{"formula": "CrPtO4", "sg": "I41md", "xc": "derived from the RPA on the volume (on r²SCAN's orbitals)", "mass density ρ within the random phase approximation (RPA) [g/cc]": 8.39}